We ran r2SCAN+rVV10 on Y2VTe5 (Pbcm, No. 57) and found that its largest atomic moment is 2.33 μB, its magnetisation is 0.00 T, its size of the spin polarisation at Fermi level is 0.00 % and its lead of parallel spins over the best other order is -28 meV per magnetic atom. We ran r2SCAN+rVV10 shifted to the HSE06 gap on Rb5SbO4Cl2 (Amm2, No. 38) and found that its refractive index at long wavelengths is 1.62, its electronic permittivity is 2.62, its refractive index at 589 nm is 1.64, its birefringence at long wavelengths is 0.006, its birefringence at 589 nm is 0.007 and its Abbe number is 40. When Sc3WO7 (C2221, No. 20) is calculated with r2SCAN+U, the distance to the next valence band of its spin is 0.08 eV. When IrAg2Sn8 (P-1, No. 2) is calculated with DFT-r2SCAN, the mean Bader basin volume (Ir) is 24.0 Å³, the mean Bader basin volume (Ag) is 23.2 Å³ and the mean Bader basin volume (Sn) is 26.7 Å³. We ran vdW-DF on HgP2 (P63/mmc, No. 194) and found that its volume is 24.5 Å³/atom. We ran DD-RSH-CAM on a Bi-on-Zn antisite in Bi6ZnO7(PO4)2 (C2, No. 5) and found that its transition level above valence band (+3/+1) is 1.64 eV and its transition level below conduction band (+3/+1) is 3.34 eV. When Ta3NbPt (Cm, No. 8) is calculated with PET-OMat-S (machine-learned potential), the transverse speed of sound in a polycrystal is 2.050 km/s and the elastic Debye temperature is 263.6 K. We ran r2SCAN+rVV10 shifted to the HSE06 gap on scandium(III) selenide (P-3m1, No. 164) and found that its theoretical onset above band gap is 0.86 eV, its onset of direct absorption at 10 per μm is 2.94 eV, its direct absorption at 589 nm is 0.00 per μm and its efficiency of an ideal solar cell 0.5 μm thick by direct absorption is 4.5 %. We ran r2SCAN+rVV10 on IrPdSb6 (C2/m) and found that its states at the Fermi level is 0.41 per eV per atom. When Be2CoBr6 (C2/c, No. 15) is calculated with r2SCAN+U+rVV10, the electron density of states mass is 23 m_e, the effective density of conduction states at 300 K is 2.7e+21 per cm³, the distance to the next conduction band of its spin is 0.04 eV, the hole mass is 3.9 m_e, the hole density of states mass is 8.1 m_e and the effective density of valence states at 300 K is 5.7e+20 per cm³. When GeSn2 (P3m1, No. 156) is calculated with PET-OMat-S (machine-learned potential), the formation energy is 0.06 eV/atom. When Sc4Se5S (C2/m, No. 12) is calculated with r2SCAN+rVV10, the formation energy is -1.93 eV/atom. We ran DFT-r2SCAN on Al2AmSi2O8 (P-3c1, No. 165) and found that its electrons per atom (filled shells, Al 3p) is 0.7, its band centre from the valence band top (filled shells, Al 3p) is -8.06 eV, its electrons per atom (filled shells, Am 6d) is 0.7, its band centre from the valence band top (filled shells, Am 6d) is -7.20 eV, its electrons per atom (filled shells, Am 5f) is 7.0 and its band centre from the valence band top (filled shells, Am 5f) is -0.12 eV. We ran DFT-r2SCAN on Hf5ZnIn3 (P63/mcm) and found that its volume is 20.9 Å³/atom. When tellurium disulfide (C2, No. 5) is calculated with r2SCAN and r2SCAN+rVV10 (remark: signs depend on the cell's orientation), the Pockels coefficient (r52) is 1.64 pm/V and the Pockels coefficient (r41) is 0.96 pm/V. When KRb3AuICl2 (Pm, No. 6) is calculated with MACE-MPA-0 (machine-learned potential), the volume is 40.6 Å³/atom.